DFT results

formula & symmetry & functional & net spin moment [μB per atom] \\
\hline
TmZnSn$_{2}$ & P4/nmm & DFT-PBEsol & 0.30 \\